First-principles data

Si₅C (I4̄m2, No. 119) by SevenNet-0 (machine-learned potential) → unit cell volume 193.8 Å³, number of atoms in the cell 12, volume per atom 16.15 Å³
BaThPb₂ (Fm3̄m, No. 225) by r2SCAN+rVV10 → unit cell volume (16 atoms) 536.2 Å³
Mn₃Fe₂Co₂ (Cm, No. 8) by GGA-PBEsol → unit cell volume 148.8 Å³, number of formula units Z 2
CaCdZnO₃ (P3m1, No. 156) by SevenNet-l3i5 (machine-learned potential) → unit cell volume 189.3 Å³, number of atoms in the cell 12